Calculated properties

We ran HSE06 hybrid DFT on pseudobrookite-type Sc₂TiO₅ and found that its calculated E_gap is 4.92 eV.
We ran r2SCAN meta-GGA on Zn on In's site next to Zn on In's site in bixbyite In2O3 (space group Ia-3) and found that its (0/2-) charge transition level above the VBM is 0.92 eV.
When PtInSi₂ (space group #14) is calculated with r2SCAN meta-GGA, the formation enthalpy is -0.29 eV atom⁻¹.
We ran r2SCAN+rVV10 on Ba2Zn2Bi2O (space group P63/mmc) and found that its magnitude of the Bi quadrupole coupling constant is 442 MHz, its maximum bismuth nuclear quadrupole resonance (NQR) frequency is 73.7 MHz, its Vzz(O) is 9.49 ×10²¹ V/m², its O-site field-gradient asymmetry parameter is 0.00, its magnitude of the O quadrupole coupling constant is 5.87 MHz and its maximum oxygen nuclear quadrupole resonance (NQR) frequency is 1.76 MHz.
When Zr₄Au₃In (space group #123) is calculated with DFT (PBEsol), the elastic tensor component C33 is 198.3 GPa, the elastic tensor component C44 is 82.14 GPa, the polycrystalline Poisson's ratio ν (Hill average) is 0.351, the longitudinal wave velocity of the polycrystalline aggregate is 4.081 km s⁻¹, the polycrystalline shear wave velocity is 1.954 km s⁻¹ and the ΘD (elastic) is 243.4 K.
When PuVF6 (space group P-1) is calculated with HSE06 hybrid DFT, the calculated E_gap is 2.70 eV.
When an Ag vacancy (V_Ag) in Ag₃AuSe₂ (space group #214) is calculated with HSE06 hybrid DFT, the (0/-) charge transition level above the VBM is 0.04 eV and the (0/-) charge transition level below the CBM is 0.85 eV.
We ran r2SCAN meta-GGA on ScHfAg₆ (space group #25) and found that its mean Bader charge on scandium atoms is 1.62 e, its mean Bader charge on hafnium atoms is 1.66 e and its mean Bader charge on silver atoms is -0.55 e.
When Mg₂Cd₄AlGa (space group #38) (SL with (m, n) = (1, 1)) is calculated with PET-OMAD-S (machine-learned potential), the ΘD (elastic) is 159.2 K.
We ran HSE06 hybrid DFT on chalcopyrite CuGaTe₂ and found that its volume is 27.6 Å3/atom.
We ran r2SCAN meta-GGA on ZrB₃ (space group #166) and found that its ρ is 4.63 g/cm³, its energy relative to competing phases is 399 meV per atom, its E_coh is 6.46 eV atom⁻¹ and its density of states at the Fermi energy is 0.37 per eV per atom.
We ran r2SCAN+rVV10 on melt-quenched amorphous Ge₁₇Ag₅Se₅₀S₂₈ (remark: a learned potential made the glass; this method failed its lab check; its conductivities tend to be low) and found that its AF thermal conductivity at 100 K is 0.130 W/m-K, its AF thermal conductivity at 150 K is 0.137 W/m-K, its AF thermal conductivity at 200 K is 0.141 W/m-K, its AF thermal conductivity at 250 K is 0.143 W/m-K, its AF thermal conductivity at 400 K is 0.145 W/m-K and its AF thermal conductivity at 500 K is 0.145 W/m-K.
We ran r2SCAN meta-GGA on Eu₂P₃O₁₀ (space group #8) and found that its O 2p orbital occupancy per atom is 4.8 and its mean energy of the filled oxygen 2p states measured from the Fermi level is -5.03 eV.
We ran r2SCAN+U on TiV₃O₈ (space group #1) (T/K = 600) and found that its frequency ω at which the normalized cumulative κL of 100 nm grains reaches 50% is 101 cm^-1 and its frequency ω at which the normalized cumulative κL of 100 nm grains reaches 90% is 347 cm^-1.
We ran HSE06 hybrid DFT on Y₂ZnAl (space group #123) and found that its elastic tensor component C13 is 48.18 GPa, its elastic tensor component C33 is 101.5 GPa, its elastic tensor component C44 is 66.30 GPa, its polycrystalline Poisson's ratio ν (Hill average) is 0.215, its longitudinal wave velocity of the polycrystalline aggregate is 5.079 km s⁻¹ and its polycrystalline shear wave velocity is 3.062 km s⁻¹.
We ran r2SCAN meta-GGA on RhPd₂In₆ (space group #164) and found that its real part of the dielectric constant at a wavelength of 633 nm is -9.5 and its optical dielectric constant (imaginary part, 633 nm) is 8.8.